We ran hybrid DFT (HSE06) on a Hf-on-Si antisite (Hf_Si) in amorphous Hf2Si2N2O5 (arithmetic mean over sites) (remark: this method missed its lab check in oxides; a learned potential made the glass; only 3 of 6 sites gave a value) and found that its vertical (Franck–Condon) +1 → 0 transition level above the VBM is 1.89 eV, its vertical CTL (+1 → 0) depth from the CBM is 2.52 eV, its vertical (Franck–Condon) -1 → 0 transition level above the VBM is 2.38 eV and its vertical CTL (-1 → 0) depth from the CBM is 2.14 eV.

When Cu on the Ta site (Cu_Ta) in amorphous Ta2O5 (arithmetic mean over sites) is calculated with hybrid DFT (HSE06) (remark: this method missed its lab check; a learned potential made the glass; only 3 of 6 sites gave a value), the vertical (Franck–Condon) 0 → -1 transition level above the VBM is 3.71 eV, the vertical CTL (0 → -1) depth from the CBM is 1.22 eV, the vertical (Franck–Condon) -2 → -1 transition level above the VBM is 0.19 eV and the vertical CTL (-2 → -1) depth from the CBM is 4.73 eV.

When interstitial O (O_i) in amorphous Al2SiO5 (arithmetic mean over sites) is calculated with hybrid DFT (HSE06) (remark: this method missed its lab check; a learned potential made the glass; HSE06 spreads holes too much in silica; only 2 of 6 sites gave a value), the vertical (Franck–Condon) 0 → +1 transition level above the VBM is -0.35 eV and the vertical CTL (0 → +1) depth from the CBM is 6.14 eV.

We ran hybrid DFT (HSE06) on Ir on Zr's site in amorphous ZrO2 (mean over sites) (remark: this method missed its lab check; a learned potential made the glass) and found that its vertical (Franck–Condon) +1 → 0 transition level above the VBM is 3.04 eV, its vertical CTL (+1 → 0) depth from the CBM is 2.17 eV, its vertical (Franck–Condon) 0 → +1 transition level above the VBM is 0.85 eV, its vertical CTL (0 → +1) depth from the CBM is 4.36 eV, its vertical (Franck–Condon) 0 → -1 transition level above the VBM is 3.49 eV and its vertical CTL (0 → -1) depth from the CBM is 1.72 eV.

When C on O's site in amorphous ZnSnO3 (mean over sites) is calculated with hybrid DFT (HSE06) (remark: this method missed its lab check; a learned potential made the glass; only 3 of 6 sites gave a value), the vertical (Franck–Condon) -1 → 0 transition level above the VBM is 0.79 eV and the vertical CTL (-1 → 0) depth from the CBM is 1.71 eV.

We ran hybrid DFT (HSE06) on Ga vacancy in amorphous InGaZnO4 (mean over sites) (remark: this method missed its lab check; a learned potential made the glass; often inside a band) and found that its vertical (Franck–Condon) -2 → -3 transition level above the VBM is 3.08 eV and its vertical CTL (-2 → -3) depth from the CBM is -0.39 eV.

When Hf on the Si site (Hf_Si) in amorphous SiO2 (arithmetic mean over sites) is calculated with hybrid DFT (HSE06) (remark: this method missed its lab check; a learned potential made the glass; HSE06 spreads holes too much in silica; only 1 of 6 sites gave a value), the vertical (Franck–Condon) 0 → -1 transition level above the VBM is 8.26 eV and the vertical CTL (0 → -1) depth from the CBM is -0.78 eV.

We ran hybrid DFT (HSE06) on As on W's site in amorphous WO3 (mean over sites) (remark: this method missed its lab check; a learned potential made the glass; only 3 of 6 sites gave a value) and found that its vertical (Franck–Condon) -2 → -3 transition level above the VBM is 3.92 eV and its vertical CTL (-2 → -3) depth from the CBM is -0.21 eV.

When Se on the Al site (Se_Al) in amorphous Al2O3 (arithmetic mean over sites) is calculated with hybrid DFT (HSE06) (remark: this method missed its lab check; a learned potential made the glass; only 1 of 6 sites gave a value), the vertical (Franck–Condon) +2 → +3 transition level above the VBM is -1.18 eV and the vertical CTL (+2 → +3) depth from the CBM is 6.70 eV.

We ran hybrid DFT (HSE06) on C on the N site (C_N) in amorphous Si3N4 (arithmetic mean over sites) (remark: this method missed its lab check in oxides; a learned potential made the glass; only 3 of 6 sites gave a value) and found that its vertical (Franck–Condon) +2 → +1 transition level above the VBM is 1.52 eV and its vertical CTL (+2 → +1) depth from the CBM is 2.83 eV.

We ran hybrid DFT (HSE06) on Sc on Ti's site in amorphous TiO2 (mean over sites) (remark: this method missed its lab check; a learned potential made the glass; only 3 of 6 sites gave a value) and found that its vertical (Franck–Condon) 0 → -1 transition level above the VBM is 2.85 eV and its vertical CTL (0 → -1) depth from the CBM is 1.40 eV.

We ran hybrid DFT (HSE06) on P on O's site in amorphous Si2N2O (mean over sites) (remark: this method missed its lab check in oxides; a learned potential made the glass) and found that its vertical (Franck–Condon) +1 → 0 transition level above the VBM is 3.95 eV, its vertical CTL (+1 → 0) depth from the CBM is 0.74 eV, its vertical (Franck–Condon) 0 → -1 transition level above the VBM is 3.22 eV, its vertical CTL (0 → -1) depth from the CBM is 1.46 eV, its vertical (Franck–Condon) -1 → 0 transition level above the VBM is 1.22 eV and its vertical CTL (-1 → 0) depth from the CBM is 3.48 eV.

We ran hybrid DFT (HSE06) on N on the O site (N_O) in amorphous LaAlO3 (arithmetic mean over sites) (remark: this method missed its lab check; a learned potential made the glass) and found that its vertical (Franck–Condon) 0 → -1 transition level above the VBM is 3.37 eV, its vertical CTL (0 → -1) depth from the CBM is 1.89 eV, its vertical (Franck–Condon) -1 → 0 transition level above the VBM is 0.72 eV and its vertical CTL (-1 → 0) depth from the CBM is 4.55 eV.

We ran hybrid DFT (HSE06) on F on the O site (F_O) in amorphous Si4N2O5 (arithmetic mean over sites) (remark: this method missed its lab check in oxides; a learned potential made the glass; HSE06 spreads holes too much in silica; only 1 of 6 sites gave a value) and found that its vertical (Franck–Condon) -1 → 0 transition level above the VBM is 0.29 eV and its vertical CTL (-1 → 0) depth from the CBM is 5.03 eV.